At the r2SCAN level, Y2MgNi4Ga3 intermetallic (space group P-4m2, No. 115) shows a shortest Ni–Ga distance of 2.37 Å, a shortest Mg–Ni distance of 2.52 Å and a shortest Y–Ni distance of 3.04 Å.

At the r2SCAN level, the strontium molybdenum arsenide Sr2Mo3As3 (space group P-6m2, No. 187) shows a width of the photon-energy range with hyperbolic dispersion of 0.23 eV and an average imaginary part of the interband relative permittivity (800–2500 nm) of 6.8.